First-principles data

According to DFT-PBEsol, HgTe [F-43m] (remark: doubtful: two programs disagree under PBEsol) has a mean lattice thermal conductivity at 300 K of 2.396 W/(m K) and a mean lattice thermal conductivity at 300 K with a single isotope of each element of 2.408 W/(m K). In the lab, it shows a thermal conductivity of 2 W/(m K) (298 K, undoped). At the r2SCAN+rVV10 level, ThPoO [No. 129] shows an electron density of states mass of 0.87 m_e, an effective density of conduction states at 300 K of 2e+19 per cm³, a distance to the next conduction band of 0.49 eV, a hole mass of 0.36 m_e, a hole density of states mass of 1.0 m_e and an effective density of valence states at 300 K of 2.6e+19 per cm³. According to r2SCAN+rVV10, Al2SbSe4 [No. 126] has a mean Bader charge (Al) of 2.22 e, a mean Bader charge (Sb) of 0.76 e and a mean Bader charge (Se) of -1.30 e. At the rVV10 level, SeOF2 [No. 29] (under an applied pressure of 4 GPa) shows a lowest optical phonon at the zone centre (negative if imaginary) of 37.78 cm⁻¹. According to r2SCAN+U, Bi2FeGaO6 [No. 1] has a field gradient Vzz (Fe) of -3.10 ×10²¹ V/m², a field gradient's asymmetry (Fe) of 0.49, a field gradient Vzz (Ga) of -3.60 ×10²¹ V/m², a field gradient's asymmetry (Ga) of 0.95, a quadrupole coupling size (Ga) of 14.9 MHz and a highest NQR line (Ga) of 8.48 MHz. According to r2SCAN+rVV10, AgInSnTe4 [No. 82] has an electron mass (in the ab plane) of 0.39 m_e and an electron mass (along c) of 0.35 m_e. At the r2SCAN with HSE06 band edges level, the point defect Va_{O} in double perovskite Sr2DyNbO6 (crystallographic site 4e, x/a = 0.18, y/b = 0.02, z/c = 0.27) (remark: further charges may be stable) shows an emission width at 300 K (hole capture at charge +1) of 0.64 eV. At the DFT-r2SCAN level, MgCu7 [No. 225] shows a unscreened plasma energy of free electrons of 8.20 eV, a lowest plasmon of 10.05 eV, a plasmonic quality −ε1/ε2 at 633 nm of 2.0, a sunlight absorbed by an opaque piece of 19 %, a daylight through a 10 nm film of 46 % and a mean interband ε2 from 800 to 2500 nm of 9.2. According to r2SCAN+rVV10 with HSE06 band edges, the point defect Va_{Se} in cinnabar-type HgSe [No. 154] (remark: further charges may be stable) has a transition level above valence band (+2/0) of 0.52 eV and a transition level below conduction band (+2/0) of 0.91 eV. At the r2SCAN+rVV10 level, amorphous Al2O3-SiO2-HfO2-SrO (molar ratio 48.1:19.3:17.8:14.8) (remark: a learned potential made the glass) shows a density of 4.03 g/cm³. At the r2SCAN+rVV10 with HSE06 band edges level, a film of cubic CeO2(111) on wurtzite-stannite Cu2MgSiSe4(010) shows a valence offset (film less substrate) of -1.93 eV and a conduction offset (film less substrate) of -0.567 eV. According to DFT-r2SCAN, Pd8In2S [No. 71] has a plasma frequency of 3.85 eV, a rms Fermi velocity of 4.51 ×10⁵ m/s, a resistivity times mean free path of 16.1 ×10⁻¹⁶ Ω m², a lowest plasma frequency of 3.33 eV, a highest plasma frequency of 4.60 eV and a resistivity times mean free path along best axis of 11.3 ×10⁻¹⁶ Ω m². According to GLLB-SC, Ca4SbTe2Cl [No. 139] has a computed band gap of 2.71 eV. According to DFT-PBEsol, HfFe2 [No. 227] has a density of 11.88 g/cm³, a mean distance to the nearest neighbour of 2.569 Å, a lattice constant a of 6.872 Å and a mean distance from the Fe site to its 6 nearest neighbours of 2.429 Å. Experimentally, it has a = 7.028 Å (C15, 298 K). According to DFT-HSE06, interfacial Fe occupying Al or In lattice sites in the In0.5Al0.5As/InP(001) heterostructure (1.43×10¹⁴ atoms/cm²) has a segregation energy (from the interior of InP) of -0.03 eV, a segregation energy (from the interior of In0.5Al0.5As) of -0.11 eV, a partition energy (inside In0.5Al0.5As less inside InP) of 0.08 eV and a shift of the band offsets (In0.5Al0.5As less InP) of -0.01 eV. According to DFT-r2SCAN, orthorhombic NiGe has a field gradient Vzz (Ni) of -1.57 ×10²¹ V/m², a field gradient's asymmetry (Ni) of 0.49, a quadrupole coupling size (Ni) of 6.13 MHz, a highest NQR line (Ni) of 3.19 MHz, a field gradient Vzz (Ge) of 6.34 ×10²¹ V/m² and a field gradient's asymmetry (Ge) of 0.88.